Computed values

## CaFeF6 (space group P-1, triclinic)
r2SCAN+U results
average Bader charge of Ca: 1.73 e
average Bader charge of Fe: 2.27 e
average Bader charge of F: -0.67 e

## Be3HgTe4 (space group P-43m, cubic), +3% biaxial strain parallel to (110), zero out-of-plane strain
GFN1-xTB (tight binding) results
E(ε) − E(0): 23.38 meV atom⁻¹
mean in-plane stress σ_∥ (positive = tensile): 4.920 GPa

## HfTa4MoAs6 (space group P-6m2, hexagonal)
r2SCAN results
cell volume per atom: 17.5 Å³ per atom

## MnFeB (space group Fmmm, orthorhombic)
revTPSS results
maximum local magnetic moment: 1.87 μ_B
saturation magnetization: 1.32 T
magnitude of the spin polarisation P at the Fermi energy: 22 %
E(lowest non-FM order) − E(FM): 11 meV per magnetic atom

## Ag3Mg2USe6 (space group C2/m, monoclinic)
r2SCAN results
E_above_hull: 24 meV atom⁻¹
cohesion energy: 3.64 eV per atom
D_calc: 6.73 g/cm³
E_form (SOC): -0.925 eV per atom

## InGaPSb (space group Pmn21, orthorhombic)
PBEsol results
remark: metallic, and in good metals electrons carry most of the heat; the lattice part leaves out scattering by electrons, so may be too high
min. optical phonon freq. at Γ (imag. as negative): 27.90 cm⁻¹
orientation-averaged phonon thermal conductivity at 300 K: 9.246 W m-1 K-1
direction-averaged lattice contribution to the thermal conductivity at 300 K with every element isotopically pure: 9.318 W m-1 K-1

## Ba2Mg2Sb3 (space group C2/m, monoclinic)
r2SCAN+rVV10 results
elastic stiffness C46: -1.2 GPa

## AgCuZnSiTe4 (space group I-4)
r2SCAN+rVV10 results
Ag-projected ⟨ω_ph⟩: 89 cm⁻¹
Cu-projected ⟨ω_ph⟩: 131 cm⁻¹
Zn-projected ⟨ω_ph⟩: 127 cm⁻¹
Si-projected ⟨ω_ph⟩: 305 cm⁻¹
Te-projected ⟨ω_ph⟩: 115 cm⁻¹

## Mg4RuIrSi2 (space group P-6m2, hexagonal)
r2SCAN results
Ru 4d electron count per atom (filled states): 7.9
centre of gravity of the occupied Ru 4d states with respect to the Fermi energy: -2.12 eV
Ir 5d electron count per atom (filled states): 8.5
centre of gravity of the occupied Ir 5d states with respect to the Fermi energy: -3.12 eV
Si 3p electron count per atom (filled states): 3.3
centre of gravity of the occupied Si 3p states with respect to the Fermi energy: -3.51 eV

## TiAg2 (space group P4/nmm, tetragonal)
LDA results
heat of formation: -0.05 eV per atom

## Ca2ScMoO6 (space group C2/m, monoclinic), point defect N_O (4-fold site), 16.7% N-doped
PBEsol results
lattice parameter a: 9.620 Å
unit-cell edge length b: 5.639 Å
unit cell dimension c: 5.605 Å
average of the 2 shortest interatomic distances from the doping site: 2.047 Å
per-atom volume change ΔV/V_0: 2.744 %

## Mn2TaAl (space group P4/mmm)
r2SCAN results
shortest Mn–Al distance: 2.66 Å
shortest Mn–Ta distance: 2.66 Å

## MoCoB (space group Pnma, orthorhombic), point defect V_Mo^{0}, μ_Mo at the Mo-rich limit
r2SCAN results
unrelaxed formation energy E_f: 4.28 eV

## Mg6Ni5 (space group Immm, orthorhombic)
r2SCAN results
plasma energy: 4.14 eV
RMS Fermi velocity: 5.34 ×10⁵ m/s
bulk resistivity × electron mean free path: 16.7 ×10⁻¹⁶ Ω m²
minimum plasma energy ħω_p: 3.21 eV
ω_p,max: 4.87 eV
ρ × λ (best axis): 12.8 ×10⁻¹⁶ Ω m²

## LaIr3Si7 (space group R-3c), (10-11) surface, ending in Si over IrSi
r2SCAN results
averaged surface energy E_surf: 1.57 J m⁻²
half the trace of the mean surface stress tensor (tensile positive): 1.1 N/m

## kesterite Ag2ZnGeSe4, electrons in the conduction band
r2SCAN + SOC results
remark: The undoped crystal's own electrons and holes change the coefficient by 10 μV/K or more up to 10¹⁸ per cm³ at 900 K, and the second set's often at heavier doping and lower temperature too. Those values hang on the gap, and on giving electrons and holes the same relaxation time. r2SCAN usually makes a gap too narrow. HSE06 gives these bands a gap of 1.23 eV
Seebeck coefficient S at T = 300 K and doping concentration 1e+18 cm⁻³: -203 μV K⁻¹
Seebeck coefficient S at T = 300 K and doping concentration 1e+19 cm⁻³: -69 μV K⁻¹
Seebeck coefficient S at T = 300 K and doping concentration 1e+20 cm⁻³: -22 μV K⁻¹

## YCuSi (space group P-6m2, hexagonal), (11-20) face, film 12.2 angstroms in thickness
r2SCAN+SOC results
remark: doubtful: it includes the strain energy of another functional's geometry
surface energy σ: 1.69 J m⁻²

## TiNb2C2 (space group R-3m, rhombohedral)
PBEsol results
resistivity ρ at 300 K: 25.1 μΩ cm

## ScZrFe4 (space group F-43m)
r2SCAN + SOC results
Sc orbital magnetic moment (spin quantization axis along a): -0.003 μ_B
Zr orbital magnetic moment (spin quantization axis along a): -0.015 μ_B
Fe orbital magnetic moment (spin quantization axis along a): 0.036 μ_B

## Ra2PmPtO6 (space group Fm-3m, cubic)
r2SCAN results
cell volume per atom: 15.7 Å³ per atom

## wurtzite MgSe (space group P63mc, hexagonal)
r2SCAN+rVV10 and r2SCAN results
remark: signs depend on the cell's orientation
piezoelectric stress coefficient e15: -0.16 C m⁻²
piezoelectric stress coefficient e31: -0.21 C m⁻²
piezoelectric stress coefficient e33: 0.48 C m⁻²

## C16H16BLiO20 (space group I-4, tetragonal)
r2SCAN+rVV10 results
elastic stiffness C11: 20.8 GPa
elastic stiffness C12: 10.5 GPa
elastic stiffness C13: 8.1 GPa
elastic stiffness C33: 15.4 GPa
elastic stiffness C44: 8.1 GPa
elastic stiffness C66: 11.3 GPa

## Ca7H12At2 (space group P-6, hexagonal)
r2SCAN results
average Bader volume of Ca: 13.8 Å3
average Bader volume of H: 11.9 Å3
average Bader volume of At: 39.2 Å3

## CsRb2LiF4 (space group Imm2, orthorhombic)
r2SCAN results
min. optical phonon freq. at Γ (imag. as negative): 44.53 cm⁻¹
average electronic part of the relative permittivity: 2.125
zero-frequency electronic refractive index (directional average): 1.458